[r²SCAN with HSE06 band edges] MgZn7O8 (P3m1, no. 156), Al_{Zn} center, Wyckoff 3d, x = 0.83, y = 0.17, z = 0.5, most favourable chemical potentials for this defect (remark: further charges may be stable): energy of formation for net charge +1 with the electron chemical potential at the VBM = -2.41 eV
[r²SCAN+rVV10 with HSE06 band edges] MgHg2Se3 (Imm2, no. 44), Li_{Mg} center, under the most favorable growth conditions for the defect: energy of formation for net charge 0 with the electron chemical potential at the VBM = 0.84 eV, energy of formation for net charge -1 with the electron chemical potential at the VBM = 0.87 eV
[r²SCAN with HSE06 band edges] MgZn3S4 (P-43m, no. 215), Mg_{Zn} center, under the most favorable growth conditions for the defect: energy of formation for net charge 0 with the electron chemical potential at the VBM = 0.07 eV
[r²SCAN with HSE06 band edges] IrSbAs (P2_1/c, no. 14), Sn_{As} center, under the most favorable growth conditions for the defect: energy of formation for net charge 0 with the electron chemical potential at the VBM = 1.06 eV, energy of formation for net charge -1 with the electron chemical potential at the VBM = 1.07 eV
[r²SCAN with HSE06 band edges] Au2(Se2O5)(SeO3)2 (C2/c, no. 15), N_{O} center, Wyckoff position 8f (0.1, 0.01, 0.5), chemical potentials set by the host's decomposition products: energy of formation for net charge +3 with the electron chemical potential at the VBM = 1.85 eV, energy of formation for net charge +2 with the electron chemical potential at the VBM = 2.40 eV, energy of formation for net charge +1 with the electron chemical potential at the VBM = 3.39 eV, energy of formation for net charge 0 with the electron chemical potential at the VBM = 4.07 eV, energy of formation for net charge -1 with the electron chemical potential at the VBM = 6.35 eV
[r²SCAN+rVV10 with HSE06 band edges] CsGaSe3 (P2_1/c, no. 14), P_{Se} center, Wyckoff 4e, fractional coordinates (0.05, 0.68, 0.86), defect formation energy minimized over allowed chemical potentials: energy of formation for net charge +1 with the electron chemical potential at the VBM = 1.08 eV, energy of formation for net charge 0 with the electron chemical potential at the VBM = 1.82 eV, energy of formation for net charge -1 with the electron chemical potential at the VBM = 2.66 eV
[r²SCAN with HSE06 band edges] rh-indium(III) oxide, Cl_{O} center, under the most favorable growth conditions for the defect (remark: further charges may be stable): energy of formation for net charge +1 with the electron chemical potential at the VBM = -1.12 eV, energy of formation for net charge 0 with the electron chemical potential at the VBM = 1.60 eV
[r²SCAN with HSE06 band edges] Ba2AgSi3 (Fddd, no. 70), As_{Si} center, 16f (0.12, 0.47, 0.12), growth conditions giving the lowest defect formation energy: energy of formation for net charge +1 with the electron chemical potential at the VBM = 0.31 eV, energy of formation for net charge 0 with the electron chemical potential at the VBM = 0.47 eV
[r²SCAN+rVV10 with HSE06 band edges] AgCuInGaTe4 (I-4, no. 82), Mg_{In} center, under the most favorable growth conditions for the defect: energy of formation for net charge 0 with the electron chemical potential at the VBM = 0.60 eV, energy of formation for net charge -1 with the electron chemical potential at the VBM = 0.62 eV
[r²SCAN+rVV10 with HSE06 band edges] Ag2InAlSe4 (I-4), Mg on In's site, in the growth that favours it most: energy of formation for net charge 0 with the electron chemical potential at the VBM = 1.05 eV, energy of formation for net charge -1 with the electron chemical potential at the VBM = 1.14 eV
[r²SCAN+rVV10 with HSE06 band edges] hexagonal GST-225, V_{Sb} center, under the most favorable growth conditions for the defect: energy of formation for net charge 0 with the electron chemical potential at the VBM = -0.01 eV, energy of formation for net charge -1 with the electron chemical potential at the VBM = -0.01 eV, energy of formation for net charge -2 with the electron chemical potential at the VBM = 0.00 eV, energy of formation for net charge -3 with the electron chemical potential at the VBM = 0.01 eV
[r²SCAN+rVV10 with HSE06 band edges] K3PaSn2S6 (C2/m, no. 12), V_{S} center, 4i site at (0.26, 0, 0.71), under the growth conditions most favorable for the defect (remark: further charges may be stable): energy of formation for net charge +2 with the electron chemical potential at the VBM = 0.63 eV, energy of formation for net charge +1 with the electron chemical potential at the VBM = 1.41 eV
[r²SCAN+rVV10 with HSE06 band edges] Al2SbAs (P-4m2, no. 115), O_{As} center, under the most favorable growth conditions for the defect (remark: further charges may be stable): energy of formation for net charge +1 with the electron chemical potential at the VBM = 2.46 eV, energy of formation for net charge 0 with the electron chemical potential at the VBM = 3.24 eV, energy of formation for net charge -1 with the electron chemical potential at the VBM = 3.84 eV
[r²SCAN+rVV10 with HSE06 band edges] BaMg2Sb2 (P-3m1, no. 164), Te_{Sb} center, under the most favorable growth conditions for the defect: energy of formation for net charge +1 with the electron chemical potential at the VBM = -0.65 eV, energy of formation for net charge 0 with the electron chemical potential at the VBM = 0.70 eV
[r²SCAN with HSE06 band edges] Sr6TiO8 (Fm-3m), La on Sr's site, in the growth that favours it most (remark: further charges may be stable; Its formation energy is below zero at every Fermi level, so either the crystal takes up this defect in bulk, or a competing phase that would limit it isn't listed): energy of formation for net charge +2 with the electron chemical potential at the VBM = -3.63 eV, energy of formation for net charge +1 with the electron chemical potential at the VBM = -3.84 eV, energy of formation for net charge 0 with the electron chemical potential at the VBM = -0.21 eV
[r²SCAN with HSE06 band edges] lanthanum tantalate (LaTaO4) (Cmc2_1, no. 36), Cl_{O} center, 4a position (0, 0.09, 0.58), optimal growth conditions for forming this defect (remark: further charges may be stable; The perfect crystal gains by a distortion that a defect or a carrier set off in another calculation, so it is probably unstable at 0 K, and these numbers are for the undistorted form): energy of formation for net charge +1 with the electron chemical potential at the VBM = -2.08 eV, energy of formation for net charge 0 with the electron chemical potential at the VBM = 2.51 eV
[r²SCAN+rVV10 with HSE06 band edges] vanadium(V) oxide (V2O5) (C2/m, no. 12), Ti_{V} center, in equilibrium with the competing phases the host would decompose into: energy of formation for net charge +2 with the electron chemical potential at the VBM = -0.71 eV, energy of formation for net charge 0 with the electron chemical potential at the VBM = 2.11 eV, energy of formation for net charge -1 with the electron chemical potential at the VBM = 3.32 eV
[r²SCAN+rVV10 with HSE06 band edges] zinc-blende indium(III) phosphide, O_{P} center, under the most favorable growth conditions for the defect: energy of formation for net charge +1 with the electron chemical potential at the VBM = 0.85 eV, energy of formation for net charge 0 with the electron chemical potential at the VBM = 1.84 eV, energy of formation for net charge -1 with the electron chemical potential at the VBM = 3.17 eV, energy of formation for net charge -2 with the electron chemical potential at the VBM = 5.46 eV
[r²SCAN with HSE06 band edges] ZnGeAsP (Cc, no. 9), C_{P} center, under the most favorable growth conditions for the defect: energy of formation for net charge 0 with the electron chemical potential at the VBM = 2.50 eV, energy of formation for net charge -1 with the electron chemical potential at the VBM = 2.52 eV
[r²SCAN+rVV10 with HSE06 band edges] BaYCuSe3 (Cmcm, no. 63), Cu_{Y} center, under the most favorable growth conditions for the defect: energy of formation for net charge +2 with the electron chemical potential at the VBM = 2.13 eV, energy of formation for net charge -1 with the electron chemical potential at the VBM = 1.95 eV, energy of formation for net charge -2 with the electron chemical potential at the VBM = 2.67 eV
[r²SCAN with HSE06 band edges] double perovskite barium magnesium tungstate (Fm-3m, no. 225), V_{Mg} center, under the most favorable growth conditions for the defect: energy of formation for net charge -2 with the electron chemical potential at the VBM = 5.33 eV
[r²SCAN+rVV10 with HSE06 band edges] Hg3CdS4 (I-42m), Cd vacancy, in the growth that favours it most (remark: further charges may be stable): energy of formation for net charge +4 with the electron chemical potential at the VBM = -0.17 eV, energy of formation for net charge +3 with the electron chemical potential at the VBM = 0.34 eV, energy of formation for net charge +2 with the electron chemical potential at the VBM = 0.37 eV, energy of formation for net charge 0 with the electron chemical potential at the VBM = 1.44 eV, energy of formation for net charge -2 with the electron chemical potential at the VBM = 2.72 eV
[r²SCAN with HSE06 band edges] Ga3AlP4 (I-42m, no. 121), Al_{Ga} center, 2a position (0, 0, 0), optimal growth conditions for forming this defect: energy of formation for net charge 0 with the electron chemical potential at the VBM = -0.01 eV
[r²SCAN with HSE06 band edges] BaZn2(PO4)2 (P2_1/c, no. 14), Li_{Zn} center, Wyckoff 4e, fractional coordinates (0.43, 0.07, 0.71), defect formation energy minimized over allowed chemical potentials (remark: further charges may be stable): energy of formation for net charge 0 with the electron chemical potential at the VBM = 1.19 eV, energy of formation for net charge -1 with the electron chemical potential at the VBM = 3.17 eV
[r²SCAN with HSE06 band edges] CdZn4O5 (I-4m2, no. 119), Zn_{Cd} center, under the most favorable growth conditions for the defect (remark: Its formation energy is below zero at every Fermi level, so either the crystal takes up this defect in bulk, or a competing phase that would limit it isn't listed): energy of formation for net charge 0 with the electron chemical potential at the VBM = -0.23 eV
[r²SCAN with HSE06 band edges] Ba3Sc4O9 (R-3m, no. 166), Sc_{i} center, under the most favorable growth conditions for the defect (remark: further charges may be stable): energy of formation for net charge +3 with the electron chemical potential at the VBM = -6.42 eV, energy of formation for net charge 0 with the electron chemical potential at the VBM = 6.35 eV, energy of formation for net charge -1 with the electron chemical potential at the VBM = 10.78 eV
[r²SCAN with HSE06 band edges] Sr3B2S6 (C2/c, no. 15), F_{S} center, 8f (0.22, 0.31, 0.78), growth conditions giving the lowest defect formation energy: energy of formation for net charge +1 with the electron chemical potential at the VBM = -0.43 eV, energy of formation for net charge 0 with the electron chemical potential at the VBM = 1.97 eV, energy of formation for net charge -1 with the electron chemical potential at the VBM = 5.22 eV
[r²SCAN+rVV10 with HSE06 band edges] Ge8Se7S (P-1, no. 2), V_{Ge} center, 2i site at (0.33, 0.73, 0.63), under the growth conditions most favorable for the defect: energy of formation for net charge 0 with the electron chemical potential at the VBM = 1.56 eV, energy of formation for net charge -1 with the electron chemical potential at the VBM = 1.60 eV, energy of formation for net charge -2 with the electron chemical potential at the VBM = 1.78 eV
[r²SCAN with HSE06 band edges] KZn2(BO3)Cl2 (R32, no. 155), V_{Zn} center, under the most favorable growth conditions for the defect (remark: further charges may be stable): energy of formation for net charge 0 with the electron chemical potential at the VBM = 4.09 eV, energy of formation for net charge -1 with the electron chemical potential at the VBM = 5.50 eV, energy of formation for net charge -2 with the electron chemical potential at the VBM = 8.19 eV
[r²SCAN with HSE06 band edges] Cu2BeSiSe4 (I-42m), Al on Si's site, in the growth that favours it most: energy of formation for net charge 0 with the electron chemical potential at the VBM = 0.52 eV, energy of formation for net charge -1 with the electron chemical potential at the VBM = 0.60 eV
[r²SCAN with HSE06 band edges] Pb3GeO5 (P2_1, no. 4), O_{i} center, under the most favorable growth conditions for the defect (remark: further charges may be stable): energy of formation for net charge +2 with the electron chemical potential at the VBM = 0.36 eV, energy of formation for net charge +1 with the electron chemical potential at the VBM = 1.08 eV, energy of formation for net charge 0 with the electron chemical potential at the VBM = 1.82 eV, energy of formation for net charge -2 with the electron chemical potential at the VBM = 4.71 eV
[r²SCAN+rVV10 with HSE06 band edges] Mg3HgSe4 (P-43m, no. 215), Hg_{Mg} center, under the most favorable growth conditions for the defect (remark: further charges may be stable): energy of formation for net charge +2 with the electron chemical potential at the VBM = -0.19 eV, energy of formation for net charge 0 with the electron chemical potential at the VBM = 0.07 eV